{"formula": "CrPd4PtP", "sg": "P4/mmm", "xc": "r2SCAN+SOC", "net spin magnetization [T]": 0.40}
{"formula": "Cs₂RbV₃F₁₂ (cesium rubidium vanadium fluoride)", "sg": "P1̄, No. 2", "xc": "r2SCAN+SOC", "net spin magnetization [T]": 0.23}
{"formula": "intermetallic TiCrRhZn", "sg": "F4̄3m, No. 216", "xc": "r2SCAN+SOC", "net spin magnetization [T]": 0.62}
{"formula": "intermetallic Hf₂NbFe", "sg": "P4/mmm, No. 123", "xc": "r2SCAN+SOC", "net spin magnetization [T]": 0.08}
{"formula": "Ca2LaNi8Pt", "sg": "R-3m", "xc": "r2SCAN+SOC", "net spin magnetization [T]": 0.16}
{"formula": "intermetallic TaCrPt₂", "sg": "P4/mmm, No. 123", "xc": "r2SCAN+SOC", "net spin magnetization [T]": 0.45}
{"formula": "MnFe₆Ge (manganese iron germanide)", "sg": "P6̄m2, No. 187", "xc": "r2SCAN+SOC", "net spin magnetization [T]": 1.24}
{"formula": "calcium chromate(V)", "sg": "C2, No. 5", "xc": "r2SCAN+SOC", "net spin magnetization [T]": 0.14}
{"formula": "intermetallic CoNiRh₂", "sg": "I4̄m2, No. 119", "xc": "r2SCAN+SOC", "net spin magnetization [T]": 1.13}
{"formula": "intermetallic ZrMnSn", "sg": "P6₃/mmc, No. 194", "xc": "r2SCAN+SOC", "net spin magnetization [T]": 0.66}
{"formula": "intermetallic HfFeGa", "sg": "Amm2, No. 38", "xc": "r2SCAN+SOC", "net spin magnetization [T]": 0.16}
{"formula": "Mn3FeCo4", "sg": "P4/mmm", "xc": "r2SCAN+SOC", "net spin magnetization [T]": 2.17}
{"formula": "intermetallic Fe₂NiRh", "sg": "Pmmm, No. 47", "xc": "r2SCAN+SOC", "net spin magnetization [T]": 1.87}
{"formula": "intermetallic Y₂Co₂Ni₁₅", "sg": "R3̄m, No. 166", "xc": "r2SCAN+SOC", "net spin magnetization [T]": 0.57}
{"formula": "CoCr₄Te₈ (cobalt chromium telluride)", "sg": "P3̄m1, No. 164", "xc": "r2SCAN+SOC", "net spin magnetization [T]": 0.41}
{"formula": "intermetallic Ni₂Pd₂Pt", "sg": "Immm, No. 71", "xc": "r2SCAN+SOC", "net spin magnetization [T]": 0.50}
{"formula": "Fe₂GaSi (iron gallium silicide)", "sg": "P4/mmm, No. 123", "xc": "r2SCAN+SOC", "net spin magnetization [T]": 0.06}
{"formula": "Co5Zn", "sg": "P-62m", "xc": "r2SCAN+SOC", "net spin magnetization [T]": 1.52}
{"formula": "Co4Ni2Rh3", "sg": "C2/m", "xc": "r2SCAN+SOC", "net spin magnetization [T]": 1.29}
{"formula": "intermetallic HfZr₂Fe₉", "sg": "R3̄m, No. 166", "xc": "r2SCAN+SOC", "net spin magnetization [T]": 1.24}
{"formula": "tetragonal GaMnPt₂", "xc": "r2SCAN+SOC", "net spin magnetization [T]": 0.87}
{"formula": "intermetallic Fe₅Ni₆Ga", "sg": "Immm, No. 71", "xc": "r2SCAN+SOC", "net spin magnetization [T]": 1.55}
{"formula": "ZrMn₃B₂ (zirconium manganese boride)", "sg": "P6/mmm, No. 191", "xc": "r2SCAN+SOC", "net spin magnetization [T]": 0.99}
{"formula": "Ni₆RhGe (nickel rhodium germanide)", "sg": "C2/m, No. 12", "xc": "r2SCAN+SOC", "net spin magnetization [T]": 0.48}